First-principles data

## LaAu₄ (I4/mmm)
r2SCAN meta-GGA results
total magnetic moment: 0.00 μB per formula unit